Computed values

r²SCAN+rVV10 run on Cs3AsS4 (Pnma), (120) surface finished: surface energy σ = 0.31 J m-2
the study of adsorption in HSE06 (starting from r²SCAN+rVV10's structures) run on Ge3Te4(0001) surface (R-3m, #166), slab: large finished: E_ads of CO (HSE06) = 0.01 eV
DFT-r2SCAN run on wurtzite InP (P6_3mc, #186), Ta_In defect, 1 in 18 finished: total magnetic moment per cell = 2 μ_B, maximum local spin moment = 0.957 μ_B
DFT-r2SCAN run on CaAu2Si (Cmcm, #63) finished: avg. Im ε_inter for λ from 800 to 2500 nm = 31
DFT-r2SCAN run on cubic Laves phase YbRh2(311) surface, terminated by Rh over Yb and, on the other side, terminated by Yb over 3 Rh finished: surface energy averaged over both terminations = 1.85 J m-2, average tensile surface stress (τ_11 + τ_22)/2 = 2.1 N/m
r²SCAN+rVV10 run on amorphous (Al2O3)0.336(Na2O)0.227(SiO2)0.438 (remark: a learned potential made the glass; this method failed its lab check; its conductivities tend to be low) finished: κ_AF at 600 K = 1.08 W/m·K
DFT-PBEsol run on MoNbV4 (F-43m) finished: computed band-gap energy = 0.00 eV
DFT-r2SCAN run on Pt3Al5Si (C2/c, #15) finished: ε_2 at 0.5 eV excluding the intraband (Drude) term = 105, ε_2 at 0.75 eV excluding the intraband (Drude) term = 49, ε_2 at 1 eV excluding the intraband (Drude) term = 26, ε_2 at 1.25 eV excluding the intraband (Drude) term = 15, ε_2 at 1.5 eV excluding the intraband (Drude) term = 8.6, ε_2 at 2 eV excluding the intraband (Drude) term = 3.9
r²SCAN with spin–orbit coupling run on Ca3LaP2N (Immm, #71), free holes (remark: The undoped crystal's own electrons and holes change the coefficient by 10 μV/K or more up to 10¹⁸ per cm³ at 900 K, and the second set's often at heavier doping and lower temperature too. Those values hang on the gap, and on giving electrons and holes the same relaxation time. r2SCAN usually makes a gap too narrow. HSE06 gives these bands a gap of 1.41 eV) finished: 600 K Seebeck coefficient when doped to 1e+18 carriers per cubic centimeter = 645 uV/K, 600 K Seebeck coefficient when doped to 1e+19 carriers per cubic centimeter = 448 uV/K, 600 K Seebeck coefficient when doped to 1e+20 carriers per cubic centimeter = 253 uV/K, 600 K Seebeck coefficient when doped to 1e+21 carriers per cubic centimeter = 85 uV/K
DFT-r2SCAN run on Sr2Rh4IrSb3 (P-4m2, #115) (remark: metallic, and in good metals electrons carry most of the heat) finished: Pugh's ratio B/G = 3.04, longitudinal elastic wave velocity (v_l) = 4.26 km s⁻¹, transverse speed of sound = 2.04 km s⁻¹, average speed of sound = 2.29 km s⁻¹, characteristic Debye temperature Θ = 247 K, minimum lattice thermal conductivity = 0.61 W/m·K
DFT-r2SCAN run on Ca2AgTeO6 (P1) finished: band-gap shift per unit pressure = 4.5 meV/GPa, computed volume deformation potential of the band gap a_V = -0.41 eV, computed hydrostatic deformation potential of the lowest direct gap (dE/d ln V) = -0.78 eV, relative change in magnetic moment per unit volumetric strain, (dM/M)/(dV/V) = 0.22, incompressibility K = 91.6 GPa
DFT-r2SCAN run on Cu(HSO4)2 (P2_1/c, #14) finished: electron effective mass m_e* at 3° from a = 11 m_e
r²SCAN+rVV10 run on CsZnScS3 (Cmcm, #63) (remark: with a line 91% as strong at 223 cm⁻¹) finished: position of the strongest IR band = 201 cm⁻¹
r²SCAN+rVV10 run on KAl2(PO4)2(OH)·4H2O (Pba2) finished: E_hull = 0.0 meV/atom, atomisation energy per atom = 4.72 eV per atom, mass density = 2.51 g/cm^3; vs expt.: density = 2.45 g/cm³ (minyulite, specific gravity)
r²SCAN+rVV10 run on amorphous B0.53Mg0.31Si0.16O1.09N0.22 (remark: a learned potential made the glass) finished: ρ = 2.388 g/cm^3, Young's modulus (Y) = 70.325 GPa, avg. CN of cations = 3.765, avg. bond length = 1.702 Å, formation energy E_f = -2.410 eV per atom
r²SCAN+rVV10 run on HgNpSnCl6 (P312) finished: in-plane (ab) electron effective mass = 38 m_e, electron effective mass along c = 36 m_e
r²SCAN with HSE06's shift run on amorphous Ge36Se45Te19 (remark: a learned potential made the glass) finished: index of refraction at 1550 nm = 3.088
DD-RSH-CAM run on monoclinic Sr2CaWO6, Ni_W defect finished: E(+/−) - E_VBM = 2.70 eV, E_CBM - E(+/−) = 3.30 eV, E(−/2−) - E_VBM = 2.84 eV, E_CBM - E(−/2−) = 3.16 eV, E(2−/3−) - E_VBM = 2.87 eV, E_CBM - E(2−/3−) = 3.13 eV
DFT-r2SCAN run on Li2MgSiS4 (I-4), -2% biaxial strain in the (001) plane finished: m_e* = 0.49 m_e
DFT-r2SCAN run on La2Pt6SiB (I4mm, #107) finished: shear modulus = 56.1 GPa, Young's modulus (Y) = 151 GPa, Poisson's ratio = 0.34, mass density = 13.8 g/cm^3, incompressibility K = 162 GPa, A^U = 0.03
DFT-r2SCAN run on Sr2HoNbO6 (P2_1/c, #14) finished: effective hole mass along a direction 4° from the a axis = 4.9 m_e, effective mass of holes at 4° to the ab-plane normal = 5.9 m_e, hole effective mass along the b axis = 7.7 m_e
r²SCAN+rVV10 run on Li2(NH3)2AsH(001) surface (P1, #1) (remark: from the mean of two unlike faces) finished: surface ionization energy (IE) calculated with a semilocal XC functional = 3.12 eV, surface EA (semi-local DFT) = 0.73 eV
DFT-PBEsol run on Ag2CdCl4 (C2/m) finished: K_0 = 27 GPa
r²SCAN+U run on Cu3NiO5 (P-1, #2) finished: largest atomic magnetic moment = 1.62 μ_B, μ_0M = 0.00 T, energetic preference for ferromagnetism over the lowest-lying alternative ordering = -32 meV per magnetic atom